| compound | space group | system | functional | remark | surface energy [J/m2] |
|---|---|---|---|---|---|
| Zr<sub>2</sub>Zn(100) surface | I4/mmm, #139 | - | r²SCAN | - | 1.9 |
| Rb<sub>2</sub>U<sub>2</sub>O<sub>7</sub>(010) surface | P2<sub>1</sub>/c, #14 | top layer 2 O, then RbUO | r²SCAN | - | 0.5 |
| Gd(OH)3 | P63/m | (10-10) surface | r²SCAN | - | 0.4 |
| YPdSi<sub>2</sub>(210) surface | Pnma, #62 | top layer Pd, then Si | r²SCAN | - | 1.1 |
| Ti<sub>2</sub>Ta<sub>3</sub>Mo<sub>4</sub>(10-12) surface | P-3m1, #164 | - | r²SCAN | - | 2.8 |
| Ba2SrSb2 | P21/c | (010) surface | r2SCAN+rVV10 | - | 0.6 |
| Sc<sub>5</sub>Co<sub>2</sub>(001) surface | C2/c, #15 | 12.6 Å thick layer | PET-OMat-S (machine-learned potential) | - | 1.3 |
| PrNiGe<sub>2</sub>(001) surface | Cmcm, #63 | 4.2 Å thick layer | optPBE-vdW | doubtful: it includes the strain energy of another functional's geometry | 1.1 |
| La<sub>4</sub>Rh<sub>3</sub>Au(111) surface | Pmm2, #25 | - | r²SCAN | - | 0.8 |
| YbPb | P4/mmm | (101) surface, ending in YbPb over YbPb | r²SCAN | - | 0.6 |
| SrPtZn(11-20) surface | P-6m2, #187 | 6.5 Å thick layer | MACE-MPA-0 (machine-learned potential) | - | 0.8 |
| Y<sub>6</sub>Bi<sub>2</sub>SbTe<sub>3</sub>(11-2) surface | C2/m, #12 | top layer Y<sub>6</sub>Bi<sub>2</sub>SbTe<sub>3</sub>, then Y<sub>6</sub>Bi<sub>2</sub>SbTe<sub>3</sub> | r2SCAN+rVV10 | - | 0.6 |
| TiWB(010) surface | Cmcm, #63 | - | r²SCAN | - | 3.1 |
| MnFeSi2 | P21 | (10-1) surface | r²SCAN | - | 1.8 |
| Th<sub>2</sub>NiP<sub>2</sub>(11-28) surface | P6<sub>3</sub>/mmc, #194 | NSP calculation | r²SCAN | - | 1.6 |
| DyCuAs<sub>2</sub>(102) surface | P4/nmm, #129 | top layer CuAs, then Dy | r²SCAN | - | 0.9 |
| NaRhS<sub>2</sub>(11-20) surface | P-3m1, #164 | 3.6 Å thick layer | HSE12s | doubtful: it includes the strain energy of another functional's geometry | 1.1 |
| ScFeSi | Pnma | (001) surface, ending in Sc over Si | r²SCAN | - | 2.0 |
| Nb2V2C3 | C2/m | (101) surface | r²SCAN | - | 2.3 |
| ThTa<sub>3</sub>Ni<sub>2</sub>(20-21) surface | P6/mmm, #191 | NSP calculation | r²SCAN | - | 2.1 |
| TiPdZn<sub>2</sub>(110) surface | F-43m, #216 | 10.8 Å thick layer | HSE06 | doubtful: it includes the strain energy of another functional's geometry | 1.6 |
| delta-Ni2Al3 | P-3m1 | (01-12) surface, no spin | r²SCAN | - | 2.0 |
| ScHf<sub>3</sub>Si<sub>4</sub>(010) surface | Pm, #6 | - | r²SCAN | - | 1.8 |
| La<sub>6</sub>CO<sub>5</sub>(010) surface | C2/m, #12 | 10.9 Å thick layer | MACE-MPA-0 (machine-learned potential) | - | 0.8 |
| SrCoGa<sub>4</sub>(001) surface | Pmma, #51 | NSP calculation | r²SCAN | - | 0.8 |
| Y<sub>6</sub>CN<sub>2</sub>(010) surface | C2/m, #12 | - | r²SCAN | - | 1.3 |
| ScTiFe<sub>3</sub>Si(21-30) surface | P6<sub>3</sub>mc, #186 | - | r²SCAN | - | 2.4 |
| Ga3Al2P5 | Imm2 | (010) surface, 9.6 Å film | HSEsol | doubtful: it includes the strain energy of another functional's geometry | 0.9 |
| CoPt2 | I4/mmm | (110) surface, 9.6 Å film | PET-OMat-S (machine-learned potential) | - | 2.2 |
| Heusler Pd<sub>2</sub>ZrIn(111) surface | - | - | r²SCAN | - | 1.6 |
| Mg<sub>2</sub>Zn<sub>3</sub>O<sub>5</sub>(130) surface | Pna2<sub>1</sub>, #33 | - | r²SCAN | - | 1.3 |
| HfMoAl | Imma | (110) surface | r²SCAN | - | 2.3 |